Simulation summary

Calculations on a (100) slab of CaInO2Cl (C2/m, #12) (21.6 Å slab) with r²SCAN yield an E_vac − E_VBM of 6.66 eV.
With HSE06, we obtain for a (210) slab of In3AlSb4 (P-43m, #215) (outermost layer Sb, subsurface InAl, from the bulk band edges) an E_vac − E_VBM of 4.60 eV.
Calculations on a (211) slab of Zn4P6N12S (I-43m, #217) (outermost layer a half-occupied layer of N, subsurface N and 3 Zn, from the bulk band edges) with HSE06 yield an E_vac − E_VBM of 7.85 eV.
With r2SCAN+U, we obtain for the (001) surface of Fe(SO4)F (C2/c) (ending in half a plane of Fe over O, from the bulk band edges) an E_vac − E_VBM of 9.58 eV.
With HSE06, we obtain for the (110) surface of Pb2ZrTiO6 (P4mm) (ending in ZrTiO4 over Pb2O2, from the bulk band edges) an E_vac − E_VBM of 5.65 eV.
Calculations on the (001) surface of ZnSiSb2 (I-42d) (ending in half a plane of Sb over ZnSi, from the bulk band edges) with HSE06 yield an E_vac − E_VBM of 5.00 eV.
Calculations on the (110) surface of diopside (CaMgSi2O6) (C2/c) with r²SCAN yield an E_vac − E_VBM of 7.34 eV.
Calculations on the (100) surface of CsAlBr4 (Pnma) (ending in Br over Cs, from the bulk band edges) with r2SCAN+rVV10 yield an E_vac − E_VBM of 6.71 eV.
Calculations on a (100) slab of SnP2O6 (tin(II) metaphosphate) (P21/c, #14) (outermost layer Sn, subsurface O, from the bulk band edges) with r2SCAN+rVV10 yield an E_vac − E_VBM of 6.72 eV.
With r²SCAN, we obtain for a (0001) slab of LiMg2RuH7 (P63/mmc, #194) (outermost layer 3 H, subsurface Mg, from the bulk band edges) an E_vac − E_VBM of 5.61 eV.
With r²SCAN, we obtain for the (110) surface of diamond-cubic Ge (Fd-3m) (ending in Ge over Ge, from the bulk band edges) an E_vac − E_VBM of 4.72 eV. In experiments on Ge (Fd-3m), the surface ionisation energy is 4.8 eV (photoelectric threshold).
Calculations on a (010) slab of BaBi3O4TeI (Pmn21, #31) with r²SCAN yield an E_vac − E_VBM of 5.40 eV.
With r²SCAN, we obtain for the (021) surface of ScAl7N8 (Cm) (ending in Al4N3 over N, from the bulk band edges) an E_vac − E_VBM of 6.37 eV.
Calculations on a (001) slab of V9S8 (P1, #1) (outermost layer V2S2, subsurface 2 S, from the bulk band edges) with r²SCAN yield an E_vac − E_VBM of 4.32 eV.
With LAK, we obtain for the (100) surface of RuSeTe (P21/c) (12.3 Å film) an E_vac − E_VBM of 4.80 eV.
With HSE06, we obtain for a (11-1) slab of FeRuO4 (P21/c, #14) (outermost layer O, subsurface FeRuO2, from the bulk band edges) an E_vac − E_VBM of 7.65 eV.
Calculations on a (1-10) slab of CuC2NH2Br (P-1, #2) (outermost layer H, subsurface H, from the bulk band edges) with r2SCAN+rVV10 yield an E_vac − E_VBM of 4.71 eV.
With WC, we obtain for a (001) slab of LaBrI2 (P21/m, #11) (7.5 Å slab) an E_vac − E_VBM of 6.59 eV.
Calculations on a (100) slab of Na2CdTiO4 (I-4, #82) (7.6 Å slab) with r²SCAN yield an E_vac − E_VBM of 5.87 eV.
Calculations on the (11-1) surface of Cs4Fe2O5 (C2/c) with r²SCAN yield an E_vac − E_VBM of 2.26 eV.
With r²SCAN, we obtain for a (010) slab of ZnBeS2 (Pna21, #33) an E_vac − E_VBM of 6.56 eV.
Calculations on a (110) slab of Sr2MgRhO6 (I4/m, #87) (outermost layer O, subsurface MgRhO2, from the bulk band edges) with r²SCAN yield an E_vac − E_VBM of 6.07 eV.
With HSE06, we obtain for a (100) slab of C6H8CdI2N4 (C2/c, #15) (outermost layer H, subsurface C, from the bulk band edges) an E_vac − E_VBM of 5.19 eV.
With PBEsol, we obtain for a (010) slab of Sc2BiSbO8 (Cmmm, #65) (6.9 Å slab) an E_vac − E_VBM of 7.45 eV.